compound; symmetry; method; volume of the conventional unit cell [Å³]; number of atoms in the cell
Ca2AgZn; No. 123; HSEsol; 99.06; 4